{"formula": "lead hafnate/strontium zirconate grown on PbHfO3(001)", "xc": "a dielectric-dependent hybrid + SOC", "remark": "this method failed a lab check: barrier for electrons", "conduction band offset of SrZrO3 with respect to PbHfO3 [eV]": 1.22}
{"formula": "In0.25Al0.75P/In0.5Ga0.5P grown on GaAs(001)", "xc": "HSE06 + SOC", "conduction band offset of In0.5Ga0.5P with respect to In0.25Al0.75P [eV]": 0.228, "valence band offset of In0.25Al0.75P with respect to In0.5Ga0.5P [eV]": -0.337, "calculated E_g(In0.25Al0.75P) [eV]": 2.049, "calculated E_g(In0.5Ga0.5P) [eV]": 1.940}